Computed values

Ag2HgSiSe2S2 [Fmm2]
functional: HSE06 + SOC
undoped conductivity over relaxation time (600 K): 0.00014 ×10¹⁸ per Ω m s
undoped conductivity over relaxation time (900 K): 0.0083 ×10¹⁸ per Ω m s